First-principles data

| compound | symmetry | functional | remark | result |
|---|---|---|---|---|
| PrPdSb | #194 | r2SCAN | - | atomic volume 24.9 Å³ per atom |
| Cu2CdSiSe4 | Pmn21 | r2SCAN with spin–orbit coupling | The undoped crystal's own electrons and holes change the coefficient by 10 μV/K or more up to 10¹⁸ per cm³ at 900 K, and the second set's often at heavier doping and lower temperature too. Those values hang on the gap, and on giving electrons and holes the same relaxation time. r2SCAN usually makes a gap too narrow. HSE06 gives these bands a gap of 1.53 eV | a-axis electrical conductivity per relaxation time σ/τ of the undoped material at 600 K 0.0024 ×10¹⁸ per Ω m s; a-axis electrical conductivity per relaxation time σ/τ of the undoped material at 900 K 0.059 ×10¹⁸ per Ω m s; undoped electrical conductivity over relaxation time along the b axis at 600 K 0.0018 ×10¹⁸ per Ω m s; undoped electrical conductivity over relaxation time along the b axis at 900 K 0.045 ×10¹⁸ per Ω m s; intrinsic c-axis conductivity normalised by the relaxation time τ at 600 K 0.0021 ×10¹⁸ per Ω m s; intrinsic c-axis conductivity normalised by the relaxation time τ at 900 K 0.053 ×10¹⁸ per Ω m s |
| YCo2NiGa4 | R-3m | r2SCAN | - | bulk modulus K 111 GPa |
| Mn3Al2Si3 | #2 | r2SCAN | - | rms displacement of Mn along the a axis at 298 K 0.063 Å; √⟨u_b²⟩ of Mn at 298 K 0.065 Å; root-mean-square displacement of manganese along the c axis at 298 K 0.065 Å; rms displacement of Al along the a axis at 298 K 0.084 Å; √⟨u_b²⟩ of Al at 298 K 0.075 Å; root-mean-square displacement of aluminum along the c axis at 298 K 0.106 Å |